Within PET-OMat-S (machine-learned potential), NaCl-type tin arsenide is found to have a bulk modulus of 66 GPa.
Within r2SCAN, AlB2-type NbB2 [P6/mmm] is found to have a resistivity times mean free path, ρλ (in the basal plane) of 6.125 10⁻¹⁶ Ω m² and a resistivity times mean free path, ρλ (along c) of 5.877 10⁻¹⁶ Ω m².
In the lab, Cs2Hg3Se4 (Ibam) shows a density of 6.83 g/cm³ (orthorhombic, X-ray density). Cs2Hg3Se4 [Ibam] was studied in PBE, where its density equals 6.28 g/cm³, its energy above competing phases equals -26 meV/atom and its cohesive energy equals 2.00 eV/atom.
MgRu2 [Fd-3m] was studied in MACE-MPA-0 (machine-learned potential), where its lowest optical phonon at the zone centre (negative if imaginary) equals -69.03 cm⁻¹.